Simulation summary

Crystal & Space group & Method & Result \\
\hline
Ni2P5O16 & P2/c & r2SCAN+U & energy above hull 112 meV/atom; states at Fermi level 0.15 per eV per atom; unenhanced Sommerfeld coefficient 8.3 mJ/(mol K²); density 2.98 g/cm³ \\
LaAlSi2 & Pnma & r2SCAN & energy above hull 80 meV/atom; cohesive energy 4.70 eV/atom; states at Fermi level 0.43 per eV per atom; unenhanced Sommerfeld coefficient 4.04 mJ/(mol K²); density 4.52 g/cm³ \\
La2MnRh4As3 & P-4m2 & r2SCAN & energy above hull 31 meV/atom; cohesive energy 5.14 eV/atom; states at Fermi level 0.54 per eV per atom; unenhanced Sommerfeld coefficient 12.7 mJ/(mol K²); density 8.73 g/cm³ \\
Y6GeP2S3 & C2/m & r2SCAN & energy above hull 11 meV/atom; cohesive energy 5.69 eV/atom; states at Fermi level 0.25 per eV per atom; unenhanced Sommerfeld coefficient 7.1 mJ/(mol K²); density 4.68 g/cm³ \\
Rh2Cm2O7 & Fd-3m & r2SCAN & energy above hull 0.0 meV/atom; cohesive energy 5.63 eV/atom; states at Fermi level 0.28 per eV per atom; unenhanced Sommerfeld coefficient 0.78 ×10⁻⁴ k_B/K per atom; density 9.90 g/cm³; net moment 12 μB per formula unit \\
Sr2GeSi & Amm2 & r2SCAN & energy above hull 6 meV/atom; cohesive energy 3.66 eV/atom; states at Fermi level 0.27 per eV per atom; unenhanced Sommerfeld coefficient 2.52 mJ/(mol K²); density 4.06 g/cm³ \\
LaYRh2B2N2 & P4mm & r2SCAN & energy above hull 34 meV/atom; cohesive energy 6.36 eV/atom; states at Fermi level 0.21 per eV per atom; unenhanced Sommerfeld coefficient 4.08 mJ/(mol K²); density 7.49 g/cm³ \\
Ba3Sr3AuIn2 & P-62m & r2SCAN & energy above hull 67 meV/atom; cohesive energy 2.62 eV/atom; states at Fermi level 0.52 per eV per atom; unenhanced Sommerfeld coefficient 10.98 mJ/(mol K²); density 4.84 g/cm³; formation energy with spin-orbit coupling -0.438 eV/atom \\
Ti5IrZn4 & P4/mmm & r2SCAN & energy above hull 60 meV/atom; cohesive energy 4.01 eV/atom; states at Fermi level 0.57 per eV per atom; unenhanced Sommerfeld coefficient 13.4 mJ/(mol K²); density 7.61 g/cm³; formation energy with spin-orbit coupling -0.366 eV/atom \\
TbRhGe2 & Immm & r2SCAN & energy above hull 0.0 meV/atom; states at Fermi level 0.25 per eV per atom; unenhanced Sommerfeld coefficient 2.36 mJ/(mol K²); density 8.97 g/cm³ \\
BaPdZrSe3 & P21/m & r2SCAN+rVV10 & energy above hull 22 meV/atom; cohesive energy 5.08 eV/atom; states at Fermi level 0.06 per eV per atom; unenhanced Sommerfeld coefficient 0.78 mJ/(mol K²); density 6.49 g/cm³ \\
Cu2AgAu6 & C2/m & r2SCAN & energy above hull 38 meV/atom; cohesive energy 3.48 eV/atom; states at Fermi level 0.27 per eV per atom; unenhanced Sommerfeld coefficient 5.67 mJ/(mol K²); density 16.05 g/cm³; formation energy with spin-orbit coupling -0.022 eV/atom \\